Calculated properties

When V2Sn (space group I4/mmm) is calculated with rVV10, the cell volume (Z = 2) is 97.50 Å³.
We ran r²SCAN-L on MoNb₃C₂N₂ (space group #123) and found that its cell volume (8 atoms) is 86.80 Å³ and its volume per atom is 10.85 Å³.
When Mg31GaGe16 (space group I-43m) is calculated with B3LYP, the cell volume (Z = 2) is 2114 Å³ and the volume per atom is 22.02 Å³.
We ran DFT (PBEsol) on bcc indium and found that its cell volume (2 atoms) is 51.65 Å³.
We ran DFT (r2SCAN) on CaCu3Ti4O12 (space group Im-3) and found that its cell volume is 403.2 Å³ and its number of formula units Z is 2.
When La₆RhIrPt₂ (space group #146) is calculated with DFT (r2SCAN), the cell volume (hexagonal axes, 30 atoms) is 932.1 Å³.
When Ti₃Os₄Si (space group #229) is calculated with DFT (r2SCAN), the cell volume is 225.0 Å³ and the number of formula units Z is 2.
When Ta2Si3N6 (space group R-3m) is calculated with DFT (r2SCAN), the cell volume (hexagonal axes) is 334.9 Å³ and the number of formula units Z is 3.
We ran DFT (r2SCAN) on AlBiO₄ (space group #65) and found that its cell volume is 134.2 Å³ and its number of formula units Z is 2.
When Ti2RuCu (space group P4/mmm) is calculated with DFT (r2SCAN), the cell volume is 57.53 Å³ and the number of atoms in the cell is 4.
When CaIrGe₃ (space group #107) is calculated with DFT (r2SCAN), the cell volume is 194.8 Å³ and the number of atoms in the cell is 10.
We ran SevenNet-0 (machine-learned potential) on V₅IrGa₂ (space group #139) (remark: doubtful: it relaxed to a cell whose proportions differ from the given one's by over 8%) and found that its cell volume is 221.7 Å³, its number of atoms in the cell is 16 and its volume per atom is 13.86 Å³.
We ran DFT (LDA) on praseodymium hexaboride (space group #221) and found that its cell volume (Z = 1) is 68.39 Å³.
When antimony(III) oxide (space group #164) is calculated with DFT (r2SCAN), the cell volume (Z = 1) is 70.08 Å³.
We ran vdW-DF-cx on CuSnO2 (space group P4/nmm) and found that its cell volume is 113.6 Å³ and its number of atoms in the cell is 8.
We ran DFT (r2SCAN) on LGSe (space group #33) and found that its cell volume (16 atoms) is 375.5 Å³.
When CaBiO2Br (space group C2/m) is calculated with r²SCAN+rVV10, the cell volume is 386.4 Å³ and the number of formula units Z is 4.
We ran DFT (r2SCAN) on La3Pd2Sn3 (space group Cmcm) and found that its cell volume is 851.2 Å³ and its number of atoms in the cell is 32.
We ran PET-OMAD-S (machine-learned potential) on Pb5STe4 (space group I4/mmm) and found that its cell volume is 639.4 Å³ and its number of formula units Z is 2.
When Ru₂VO₅ (space group #63) is calculated with r²SCAN+U, the cell volume is 375.0 Å³ and the number of atoms in the cell is 32.
We ran PET-OMAD-S+D3(BJ) (machine-learned potential) on ordered GaAs₀.₆Sb₀.₄ (space group #119) and found that its cell volume is 482.1 Å³, its number of atoms in the cell is 20 and its volume per atom is 24.11 Å³.
We ran DFT (r2SCAN) on CdPdPtGe₂ (space group #119) and found that its cell volume (Z = 2) is 183.9 Å³.
We ran hybrid DFT (HSE06) on MgCd2Sc6In3 (space group C2/m) and found that its cell volume (24 atoms) is 534.4 Å³.
When LiCuPt₂O₆ (space group #8) is calculated with DFT (r2SCAN), the cell volume (20 atoms) is 292.2 Å³.